Calculated properties

HfNiAs (space group P-6m2) by r²SCAN → ΔE<sub>hull</sub> 27 meV per atom, cohesive energy per atom 5.47 eV per atom, total DOS at the Fermi energy 0.59 per eV per atom, bare linear specific-heat coefficient γ<sub>b</sub> 4.14 mJ/(mol K²), D<sub>calc</sub> 11.09 g/cm^3, formation energy with SOC -0.837 eV per atom
VZn2Ga (space group P4/mmm) by r²SCAN → ΔE<sub>hull</sub> 0.0 meV per atom, cohesive energy per atom 2.79 eV per atom, total DOS at the Fermi energy 0.24 per eV per atom, bare linear specific-heat coefficient γ<sub>b</sub> 2.24 mJ/(mol K²), D<sub>calc</sub> 7.52 g/cm^3
Nb<sub>6</sub>CoGa<sub>2</sub> (space group P-62m, No. 189) by r²SCAN → ΔE<sub>hull</sub> 30 meV per atom, cohesive energy per atom 5.69 eV per atom, total DOS at the Fermi energy 0.57 per eV per atom, bare linear specific-heat coefficient γ<sub>b</sub> 12.15 mJ/(mol K²), D<sub>calc</sub> 8.38 g/cm^3
Zr<sub>2</sub>NS (space group P6<sub>3</sub>/mmc, No. 194) by r²SCAN → ΔE<sub>hull</sub> 83 meV per atom, cohesive energy per atom 6.60 eV per atom, total DOS at the Fermi energy 0.38 per eV per atom, bare linear specific-heat coefficient γ<sub>b</sub> 3.56 mJ/(mol K²), D<sub>calc</sub> 6.33 g/cm^3
Sr<sub>12</sub>Au<sub>5</sub>N<sub>2</sub> (space group C2/m, No. 12) by r²SCAN → ΔE<sub>hull</sub> 43 meV per atom, cohesive energy per atom 3.17 eV per atom, total DOS at the Fermi energy 0.39 per eV per atom, bare linear specific-heat coefficient γ<sub>b</sub> 17.3 mJ/(mol K²), D<sub>calc</sub> 5.34 g/cm^3, formation energy with SOC -0.635 eV per atom
NbCrGaC (space group P-6m2) by r²SCAN → ΔE<sub>hull</sub> 59 meV per atom, cohesive energy per atom 5.42 eV per atom, total DOS at the Fermi energy 0.40 per eV per atom, bare linear specific-heat coefficient γ<sub>b</sub> 3.76 mJ/(mol K²), D<sub>calc</sub> 7.17 g/cm^3
NiRh<sub>3</sub>Pt<sub>4</sub> (space group C2/m, No. 12) by r²SCAN → ΔE<sub>hull</sub> 43 meV per atom, cohesive energy per atom 5.48 eV per atom, total DOS at the Fermi energy 1.32 per eV per atom, bare linear specific-heat coefficient γ<sub>b</sub> 24.96 mJ/(mol K²), D<sub>calc</sub> 16.68 g/cm^3, formation energy with SOC -0.023 eV per atom
Sc4Pt2Al (space group R-3m) by r²SCAN → ΔE<sub>hull</sub> 63 meV per atom, cohesive energy per atom 5.38 eV per atom, total DOS at the Fermi energy 0.65 per eV per atom, bare linear specific-heat coefficient γ<sub>b</sub> 10.71 mJ/(mol K²), D<sub>calc</sub> 7.13 g/cm^3, formation energy with SOC -0.943 eV per atom
YSc<sub>3</sub>Ni<sub>4</sub> (space group R-3m, No. 166) by r²SCAN → ΔE<sub>hull</sub> 33 meV per atom, cohesive energy per atom 4.76 eV per atom, total DOS at the Fermi energy 0.64 per eV per atom, bare linear specific-heat coefficient γ<sub>b</sub> 12.08 mJ/(mol K²), D<sub>calc</sub> 5.75 g/cm^3
La<sub>3</sub>ZnAl<sub>2</sub> (space group P-3m1, No. 164) by r²SCAN → ΔE<sub>hull</sub> 59 meV per atom, cohesive energy per atom 3.77 eV per atom, total DOS at the Fermi energy 0.82 per eV per atom, bare linear specific-heat coefficient γ<sub>b</sub> 11.58 mJ/(mol K²), D<sub>calc</sub> 5.40 g/cm^3
ScPtSi<sub>3</sub> (space group Cmmm, No. 65) by r²SCAN → ΔE<sub>hull</sub> 91 meV per atom, cohesive energy per atom 5.41 eV per atom, total DOS at the Fermi energy 0.24 per eV per atom, bare linear specific-heat coefficient γ<sub>b</sub> 2.80 mJ/(mol K²), D<sub>calc</sub> 6.37 g/cm^3, formation energy with SOC -0.670 eV per atom
Hf<sub>2</sub>Si (space group P-62m, No. 189) by r²SCAN → ΔE<sub>hull</sub> 75 meV per atom, cohesive energy per atom 6.51 eV per atom, total DOS at the Fermi energy 0.34 per eV per atom, bare linear specific-heat coefficient γ<sub>b</sub> 2.37 mJ/(mol K²), D<sub>calc</sub> 11.3 g/cm^3, formation energy with SOC -0.717 eV per atom; vs experiment: Hf2Si (I4/mcm): formation enthalpy -188.3 kJ/mol; Hf2Si (tetragonal, I4/mcm): density 11.7 g/cm³ (calculated from lattice constants)
HfCu<sub>12</sub> (space group I4/mmm, No. 139) by r²SCAN → ΔE<sub>hull</sub> 65 meV per atom, cohesive energy per atom 4.08 eV per atom, total DOS at the Fermi energy 0.37 per eV per atom, bare linear specific-heat coefficient γ<sub>b</sub> 11.4 mJ/(mol K²), D<sub>calc</sub> 9.68 g/cm^3, formation energy with SOC 0.004 eV per atom
Ba2Pd6GeAs (space group R-3m) by r²SCAN → ΔE<sub>hull</sub> 27 meV per atom, cohesive energy per atom 4.24 eV per atom, total DOS at the Fermi energy 0.43 per eV per atom, bare linear specific-heat coefficient γ<sub>b</sub> 10.0 mJ/(mol K²), D<sub>calc</sub> 8.09 g/cm^3
Ca3LaPt2 (space group Pmc21) by r²SCAN → ΔE<sub>hull</sub> 47 meV per atom, cohesive energy per atom 4.41 eV per atom, total DOS at the Fermi energy 0.70 per eV per atom, bare linear specific-heat coefficient γ<sub>b</sub> 9.96 mJ/(mol K²), D<sub>calc</sub> 6.68 g/cm^3, formation energy with SOC -0.796 eV per atom
PdCu<sub>4</sub>Sb (space group F-43m, No. 216) by r²SCAN → ΔE<sub>hull</sub> 132 meV per atom, cohesive energy per atom 3.71 eV per atom, total DOS at the Fermi energy 0.37 per eV per atom, bare linear specific-heat coefficient γ<sub>b</sub> 5.22 mJ/(mol K²), D<sub>calc</sub> 9.68 g/cm^3, formation energy with SOC -0.007 eV per atom
NaLa<sub>4</sub>Se<sub>5</sub> (space group I4/m, No. 87) by r²SCAN+rVV10 → ΔE<sub>hull</sub> 12 meV per atom, cohesive energy per atom 5.32 eV per atom, total DOS at the Fermi energy 0.40 per eV per atom, bare linear specific-heat coefficient γ<sub>b</sub> 9.5 mJ/(mol K²), D<sub>calc</sub> 5.81 g/cm^3
La<sub>2</sub>Pt<sub>4</sub>GeAs<sub>3</sub> (space group P-4m2, No. 115) by r²SCAN → ΔE<sub>hull</sub> 64 meV per atom, cohesive energy per atom 5.33 eV per atom, total DOS at the Fermi energy 0.37 per eV per atom, bare linear specific-heat coefficient γ<sub>b</sub> 8.7 mJ/(mol K²), D<sub>calc</sub> 11.44 g/cm^3, formation energy with SOC -1.003 eV per atom
ordered SrGe<sub>1.5</sub>Si<sub>0.5</sub> (space group Fmmm, No. 69) by r²SCAN → ΔE<sub>hull</sub> 85 meV per atom, cohesive energy per atom 3.77 eV per atom, total DOS at the Fermi energy 0.36 per eV per atom, bare linear specific-heat coefficient γ<sub>b</sub> 2.52 mJ/(mol K²), D<sub>calc</sub> 4.61 g/cm^3
La<sub>8</sub>SnBi<sub>3</sub>Te<sub>4</sub> (space group R-3m, No. 166) by r²SCAN+rVV10 → ΔE<sub>hull</sub> 7 meV per atom, cohesive energy per atom 5.00 eV per atom, total DOS at the Fermi energy 0.43 per eV per atom, bare linear specific-heat coefficient γ<sub>b</sub> 16.3 mJ/(mol K²), D<sub>calc</sub> 7.01 g/cm^3, formation energy with SOC -1.555 eV per atom
La<sub>3</sub>PtSb (space group Pnma, No. 62) by r²SCAN+rVV10 → ΔE<sub>hull</sub> 40 meV per atom, cohesive energy per atom 5.44 eV per atom, total DOS at the Fermi energy 0.68 per eV per atom, bare linear specific-heat coefficient γ<sub>b</sub> 8.00 mJ/(mol K²), D<sub>calc</sub> 7.76 g/cm^3, formation energy with SOC -1.114 eV per atom
Ni<sub>13</sub>Zn<sub>3</sub> (space group Amm2, No. 38) by r²SCAN → ΔE<sub>hull</sub> 29 meV per atom, cohesive energy per atom 4.12 eV per atom, total DOS at the Fermi energy 1.02 per eV per atom, bare linear specific-heat coefficient γ<sub>b</sub> 38.7 mJ/(mol K²), D<sub>calc</sub> 9.13 g/cm^3
Y<sub>3</sub>HfIr<sub>4</sub> (space group P4/mmm, No. 123) by r²SCAN → ΔE<sub>hull</sub> 3 meV per atom, cohesive energy per atom 6.81 eV per atom, total DOS at the Fermi energy 0.39 per eV per atom, bare linear specific-heat coefficient γ<sub>b</sub> 7.36 mJ/(mol K²), D<sub>calc</sub> 13.05 g/cm^3, formation energy with SOC -0.889 eV per atom
Ba<sub>2</sub>NiRhBi<sub>4</sub> (space group Amm2, No. 38) by r²SCAN+rVV10 → ΔE<sub>hull</sub> 26 meV per atom, cohesive energy per atom 3.80 eV per atom, total DOS at the Fermi energy 0.40 per eV per atom, bare linear specific-heat coefficient γ<sub>b</sub> 7.60 mJ/(mol K²), D<sub>calc</sub> 9.11 g/cm^3, formation energy with SOC -0.603 eV per atom